Computed values

glassy Si92H8 (density 2.414 g/cm³) by r2SCAN+rVV10 (remark: a learned potential made the glass) => amorphous limit of thermal conductivity (Cahill–Pohl) at 300 K 1.1 W m-1 K-1, high-temperature k_min from the Cahill model 1.4 W m-1 K-1, longitudinal wave velocity 7.84 km s⁻¹, transverse sound velocity vt 4.39 km s⁻¹
rhombohedral InScBi2O6 (R3, #146) by r²SCAN => electron effective mass in the ab plane 0.82 mₑ, electron mass parallel to the c-axis 0.59 mₑ